* ThB2O5 [C2/c, No. 15]: r2SCAN unit cell volume (64 atoms) 813.4 Å³
* AlB2-type zirconium boride [P6/mmm, No. 191]: r2SCAN volume of the unit cell (Z = 1) 30.81 Å³
* NaLiTaNbO6 [R3, No. 146]: SevenNet-0 (machine-learned potential) conventional cell volume (hexagonal axes) 374.9 Å³, number of formula units Z 3
* LiBiCl6 [R-3, No. 148]: PET-OMat-S (machine-learned potential) volume of the unit cell (hexagonal axes) 648.0 Å³, number of formula units Z 3